Simulation summary

Task: estimate the r2SCAN result for MgZr₃Ir₄ in R3̄m.
Answer: energy above hull 66 meV/atom, cohesive energy 6.75 eV/atom, states at Fermi level 0.76 per eV per atom, unenhanced Sommerfeld coefficient 14.32 mJ/(mol K²), density 12.78 g/cm³ and formation energy with spin-orbit coupling -0.823 eV/atom

Q: What does r2SCAN give for Mg₃Rh₄As in I4/mmm?
A: The energy above hull is 3 meV/atom, the cohesive energy is 4.31 eV/atom, the states at Fermi level is 0.20 per eV per atom, the unenhanced Sommerfeld coefficient is 3.84 mJ/(mol K²) and the density is 8.14 g/cm³.

Q: What does r2SCAN give for HoNiGe in Pnma?
A: The energy above hull is 0.0 meV/atom, the states at Fermi level is 0.54 per eV per atom, the unenhanced Sommerfeld coefficient is 3.78 mJ/(mol K²) and the density is 9.50 g/cm³.

Task: estimate the r2SCAN+rVV10 result for rock-salt CdTe in Fm-3m.
Answer: energy above hull 119 meV/atom, cohesive energy 2.31 eV/atom, states at Fermi level 0.42 per eV per atom, unenhanced Sommerfeld coefficient 2.00 mJ/(mol K²), density 7.22 g/cm³ and formation energy with spin-orbit coupling -0.393 eV/atom
When CdTe (F-43m) is measured, the cohesive energy is 96 kcal/mol (four-coordinate structure). When CdTe (ZnS type, F-43m) is measured, the formation enthalpy is -24.33 kcal/mol, or -0.5275 eV/atom (298 K). When CdTe (phase not stated) is measured, the density is 5.87 g/cm³ (4 K).

Task: estimate the r2SCAN result for Pd₅Zn₂In in I4/mmm.
Answer: energy above hull 0.0 meV/atom, cohesive energy 3.80 eV/atom, states at Fermi level 0.28 per eV per atom, unenhanced Sommerfeld coefficient 5.20 mJ/(mol K²) and density 10.81 g/cm³

Task: estimate the r2SCAN result for Fe3NiN in Pm-3m.
Answer: energy above hull 57 meV/atom, cohesive energy 4.74 eV/atom, states at Fermi level 0.73 per eV per atom, unenhanced Sommerfeld coefficient 8.55 mJ/(mol K²) and density 7.47 g/cm³

Q: What does r2SCAN+rVV10 give for hexagonal AmI₃?
A: The energy above hull is 25 meV/atom, the cohesive energy is 3.08 eV/atom, the states at Fermi level is 0.61 per eV per atom, the unenhanced Sommerfeld coefficient is 5.76 mJ/(mol K²), the density is 5.91 g/cm³ and the formation energy with spin-orbit coupling is -1.343 eV/atom.
In the lab, AmI3 (R-3) shows a density of 6.35 g/cm³ (BiI3 type).

Q: What does r2SCAN give for Sr₆CaSn₃N₂ in Cmmm?
A: The energy above hull is 8 meV/atom, the cohesive energy is 3.51 eV/atom, the states at Fermi level is 0.10 per eV per atom, the unenhanced Sommerfeld coefficient is 2.9 mJ/(mol K²), the density is 4.62 g/cm³ and the formation energy with spin-orbit coupling is -0.825 eV/atom.

Task: estimate the r2SCAN result for Sr2IrSn8 in P4/mmm.
Answer: energy above hull 93 meV/atom, cohesive energy 3.67 eV/atom, states at Fermi level 0.24 per eV per atom, unenhanced Sommerfeld coefficient 6.2 mJ/(mol K²), density 7.55 g/cm³ and formation energy with spin-orbit coupling -0.315 eV/atom

Q: What does r2SCAN give for YCuSi in P4/nmm?
A: The energy above hull is 56 meV/atom, the cohesive energy is 4.91 eV/atom, the states at Fermi level is 0.33 per eV per atom, the unenhanced Sommerfeld coefficient is 2.31 mJ/(mol K²) and the density is 5.45 g/cm³.

Task: estimate the r2SCAN result for Mg₂RuZn₃ in R3̄m.
Answer: energy above hull 0.0 meV/atom, cohesive energy 2.59 eV/atom, states at Fermi level 0.33 per eV per atom, unenhanced Sommerfeld coefficient 4.62 mJ/(mol K²) and density 6.09 g/cm³

Q: What does r2SCAN give for ScHfNiRu in F4̄3m?
A: The energy above hull is 72 meV/atom, the cohesive energy is 5.93 eV/atom, the states at Fermi level is 0.67 per eV per atom, the unenhanced Sommerfeld coefficient is 6.32 mJ/(mol K²), the density is 9.83 g/cm³ and the formation energy with spin-orbit coupling is -0.597 eV/atom.